Calculated properties

According to r²SCAN, SrRh$_2$Al$_{10}$ (Cmcm) has a formation energy relative to the convex hull of 0.0 meV per atom, a cohesive energy per atom of 4.28 eV/atom, a density of states at the Fermi level of 0.15 per eV per atom, a γ$_{band}$ of 4.7 mJ/(mol K²) and a density of 4.35 g/cc.